Computed values

HSE run on CaPb2BrCl5 in Cm (remark: doubtful: it includes the strain energy of another functional's geometry) finished: mixing enthalpy with respect to C2/m CaPb₂Br₆ and C2/m CaPb₂Cl₆ = 3.523 meV per atom